DFT results

Pd7In in Fm-3m
functional: r2SCAN
cell volume: 492.8 Å³
number of atoms in the cell: 32

Cu3KRb2Sb2 in R-3m
functional: PBEsol
unit cell volume (hexagonal axes, Z = 3): 704.8 Å³

Cu4S3Se in P3m1
functional: PBE
unit cell volume (16 atoms): 298.2 Å³

TaIrCo2 in Amm2
functional: PBEsol
volume of the conventional unit cell (Z = 4): 203.8 Å³

C10H5BrO3 in P-1
functional: r2SCAN+rVV10
unit cell volume: 407.4 Å³
number of atoms in the cell: 38
volume per atom: 10.72 Å³

Ga2HgPo4 in I-42m
functional: r2SCAN
unit cell volume (14 atoms): 493.3 Å³
volume per atom: 35.24 Å³

NbSiC2 in P3m1
functional: optB88-vdW
volume of the unit cell (4 atoms): 49.82 Å³

Pb2NaRbAs2 in P3m1
functional: PBEsol
unit cell volume: 187.6 Å³
number of formula units Z: 1
volume per atom: 31.26 Å³

Au5Mn3 in C2/m
functional: r2SCAN
unit cell volume: 268.8 Å³
number of atoms in the cell: 16
volume per atom: 16.80 Å³

Se5S in P1
functional: r2SCAN+rVV10
volume of the conventional unit cell (6 atoms): 159.4 Å³
volume per atom: 26.57 Å³

hcp aluminium
functional: r2SCAN
unit cell volume: 32.06 Å³
number of atoms in the cell: 2

Ba3NaO in P63/mmc
functional: r2SCAN
unit cell volume (Z = 2): 418.2 Å³

CoMn4Ti5 in P4/mmm
functional: PET-OMat-S (machine-learned potential)
unit-cell volume: 132.3 Å³
number of atoms in the cell: 10

half-Heusler SnAuLu
functional: PET-OMAD-S (machine-learned potential)
volume of the conventional unit cell (Z = 4): 283.7 Å³

CoMn in Pm-3m
functional: r2SCAN
conventional cell volume (Z = 1): 22.97 Å³

C6H12BNO6 in C2221
functional: r2SCAN+rVV10
unit cell volume (Z = 4): 898.6 Å³
volume per atom: 8.640 Å³

Mn2Sc2N3Cl3 in P-6m2
functional: PET-OMat-S (machine-learned potential)
cell volume: 162.8 Å³
number of atoms in the cell: 10

tantalum oxide trifluoride in I4/m
functional: r2SCAN+rVV10
unit-cell volume (40 atoms): 532.4 Å³

Ca6As3P in P21/c
functional: r2SCAN+rVV10
cell volume: 573.2 Å³
number of formula units Z: 2

TiZr2WN4 in P4/mmm
functional: PBE
unit cell volume: 88.35 Å³
number of formula units Z: 1
volume per atom: 11.04 Å³

AsS2 in C2
functional: r2SCAN+D3(BJ)
conventional cell volume: 561.3 Å³
number of formula units Z: 8

W2Ca5SrO12 in R3
functional: HSE06
conventional cell volume (hexagonal axes): 808.8 Å³
number of formula units Z: 3
volume per atom: 13.48 Å³

MgCaRb2Sb2 in Ima2
functional: r2SCAN
unit-cell volume (48 atoms): 1809 Å³
volume per atom: 37.68 Å³

AlFe2Ta in P4/mmm
functional: r2SCAN
conventional cell volume (4 atoms): 51.18 Å³
volume per atom: 12.80 Å³